Simulation summary

crystal & symmetry & functional & resistivity temperature coefficient α at 300 K [% per K] & specific electrical resistance at 77 K [μΩ cm] & resistivity of a 8 nm nanowire along the most favorable of the three axes at 300 K [μΩ cm] & current-weighted carrier mean free path ℓ (300 K) [nm] & Drude scattering time τ at 300 K [fs] & Wiedemann–Franz estimate of κe at T = 300 K [W m-1 K-1] \\
\hline
orthorhombic LaPt & Cmcm & PBEsol+SOC & 0.34 & 4.0 & 22 & 7.0 & 11 & 39 \\